Q: What does r2SCAN+rVV10 shifted to the HSE06 gap give for triclinic C10H10Br2Cu2N2 (space group P-1, no. 2)?
A: The calculated offset of the absorption onset above the band gap is 0.11 eV, the optical absorption edge at 10 μm⁻¹ (direct transitions only) is 2.41 eV, the α_dir(589 nm) is 0.46 per μm and the limiting efficiency of a 0.5-micrometre-thick solar cell based on the direct absorption spectrum is 18.4 %.

Task: estimate the r2SCAN+rVV10 shifted to the HSE06 gap result for rhombohedral KAcTe2 (space group R-3m, no. 166).
Answer: calculated offset of the absorption onset above the band gap 0.47 eV, optical absorption edge at 10 μm⁻¹ (direct transitions only) 3.07 eV, α_dir(589 nm) 0.00 per μm and limiting efficiency of a 0.5-micrometre-thick solar cell based on the direct absorption spectrum 4.0 %

Task: estimate the r2SCAN+rVV10 shifted to the HSE06 gap result for triclinic C26H22Cl2IrN6 (space group P-1, no. 2).
Answer: calculated offset of the absorption onset above the band gap 0.34 eV, optical absorption edge at 10 μm⁻¹ (direct transitions only) 1.25 eV, α_dir(589 nm) 1.4 per μm and limiting efficiency of a 0.5-micrometre-thick solar cell based on the direct absorption spectrum 14.2 %

Q: What does r2SCAN+rVV10 shifted to the HSE06 gap give for orthorhombic C12H12EuNaO12 (space group C2221, no. 20)?
A: The calculated offset of the absorption onset above the band gap is 0.25 eV, the optical absorption edge at 10 μm⁻¹ (direct transitions only) is 5.71 eV, the α_dir(589 nm) is 0.00 per μm and the limiting efficiency of a 0.5-micrometre-thick solar cell based on the direct absorption spectrum is 9.4 %.

Task: estimate the r2SCAN shifted to the HSE06 gap result for monoclinic Na2AgP2O7 (space group C2/c, no. 15).
Answer: calculated offset of the absorption onset above the band gap 0.01 eV, optical absorption edge at 10 μm⁻¹ (direct transitions only) 2.36 eV, α_dir(589 nm) 0.00 per μm and limiting efficiency of a 0.5-micrometre-thick solar cell based on the direct absorption spectrum 6.1 %

Q: What does r2SCAN+rVV10 shifted to the HSE06 gap give for Ac2GeI2 (space group R-3m)?
A: The calculated offset of the absorption onset above the band gap is 0.01 eV, the optical absorption edge at 10 μm⁻¹ (direct transitions only) is 0.91 eV, the α_dir(589 nm) is 20 per μm and the limiting efficiency of a 0.5-micrometre-thick solar cell based on the direct absorption spectrum is 28.2 %.

Task: estimate the r2SCAN shifted to the HSE06 gap result for TlBiPa2O8 (space group I-4).
Answer: calculated offset of the absorption onset above the band gap 1.06 eV, optical absorption edge at 10 μm⁻¹ (direct transitions only) 3.80 eV, α_dir(589 nm) 0.00 per μm and limiting efficiency of a 0.5-micrometre-thick solar cell based on the direct absorption spectrum 0.7 %

Q: What does r2SCAN+U shifted to the HSE06 gap give for monoclinic Na4Ni3MnO8 (space group C2/m, no. 12)?
A: The calculated offset of the absorption onset above the band gap is 0.48 eV, the optical absorption edge at 10 μm⁻¹ (direct transitions only) is 2.29 eV, the α_dir(589 nm) is 0.00 per μm and the limiting efficiency of a 0.5-micrometre-thick solar cell based on the direct absorption spectrum is 14.0 %.